Calculated properties

Formula & Symmetry & Functional & Remark & Magnetic moment per formula unit [μB] \\
\hline
tolbachite (CuCl2) & C2/m & rev-vdW-DF2 & - & 0.00 \\
TaAlB$_{4}$ & P6/mmm & r²SCAN & - & 0.00 \\
MnRuO$_{3}$ & R3c & GGA-PBE & another spin order may be lower & 3.0 \\
Sr$_{2}$Cd$_{2}$As$_{3}$ & C2/m & r²SCAN+rVV10 & - & 0.00 \\
MgZn$_{4}$Co$_{6}$O$_{16}$ & Cm & r²SCAN+U & - & 4.00 \\
Mg2Cd3TeSe4 & I-4m2 & r²SCAN+rVV10 & - & 0.00 \\
Ni$_{2}$Sb$_{2}$Te$_{5}$ & C2/m & r²SCAN+rVV10 & - & 0.00 \\
Al$_{5}$SbAs$_{4}$ & I$\bar{4}$ & r²SCAN+rVV10 & - & 0.00 \\
Li$_{2}$Cu$_{9}$NiGa$_{4}$S$_{16}$ & Pm & r²SCAN & the magnetic order is undecided & 1.47 \\
CdCu$_{2}$O$_{3}$ & P3m1 & GGA-PBE & another spin order may be lower & 1.15 \\
BaSnSb$_{2}$ & P2$_{1}$/m & r²SCAN+rVV10 & - & 0.00 \\
CaFe$_{2}$ScN$_{3}$ & P$\bar{4}$m2 & r²SCAN & - & 0.00 \\